## F5 Rb1 Tl4 [I4/m]
DFT (r2SCAN) results
energy above hull: 46 meV/atom
cohesive energy: 3.38 eV/atom
density: 7.62 g/cm³
formation energy with spin-orbit coupling: -1.960 eV/atom

## Cl6 Cs2 Rb1 Tl3 [C2/m]
r2SCAN+rVV10 results
energy above hull: 42 meV/atom
cohesive energy: 3.17 eV/atom
density: 4.59 g/cm³
formation energy with spin-orbit coupling: -1.681 eV/atom

## B1 Be2 F2 K1 O3 [R3̄c]
DFT (r2SCAN) results
energy above hull: 0.0 meV/atom
cohesive energy: 5.81 eV/atom
density: 2.44 g/cm³
measured: B1 Be2 F2 K1 O3 (R32): density 2.41 g/cm³ (single crystal)

## Cr1 S3 Y1 [Pnma]
DFT (r2SCAN) results
energy above hull: 19 meV/atom
cohesive energy: 5.00 eV/atom
density: 4.13 g/cm³